Computed values

With r2SCAN meta-GGA, we obtain for NbNi15Si4 [P4/mmm] a σ_abs/V for a small spherical nanoparticle in water at λ = 400–700 nm of 14 μm²/μm³ and a σ_abs/V for a small spherical nanoparticle in water at λ = 700–1350 nm of 2.5 μm²/μm³.
Calculations on BaAgCd2 [Cmcm] with r2SCAN meta-GGA yield a σ_abs/V for a small spherical nanoparticle in water at λ = 400–700 nm of 17 μm²/μm³ and a σ_abs/V for a small spherical nanoparticle in water at λ = 700–1350 nm of 5.6 μm²/μm³.
Calculations on LaPd10Cu2 [Fmmm] with r2SCAN meta-GGA yield a σ_abs/V for a small spherical nanoparticle in water at λ = 400–700 nm of 15 μm²/μm³ and a σ_abs/V for a small spherical nanoparticle in water at λ = 700–1350 nm of 5.1 μm²/μm³.
Calculations on Nb4Ir5In [P4/mmm] with r2SCAN meta-GGA yield a σ_abs/V for a small spherical nanoparticle in water at λ = 400–700 nm of 9.3 μm²/μm³ and a σ_abs/V for a small spherical nanoparticle in water at λ = 700–1350 nm of 6.0 μm²/μm³.